Calculated properties

Formula  Symmetry  System  Functional  Remark  S adsorption energy (HSE06+D4) [eV]  E_ads(H) − E_ads(S) (HSE06+D4) [eV]
Pt8Ge5As3Se8  P1, triclinic  (001)-oriented surface  the study of adsorption in HSE06+D4 (starting from r2SCAN's structures)  on one of two sides that nearly tie  0.54  -0.97